- Zn8Pd4La in I4/mmm: r²SCAN states at the Fermi level per eV per atom of its element (La 5d) 1.61, states at the Fermi level per eV per atom of its element (La 4f) 0.077, states at the Fermi level per eV per atom of its element (Pd 4d) 0.21, states at the Fermi level per eV per atom of its element (Zn 3d) 0.011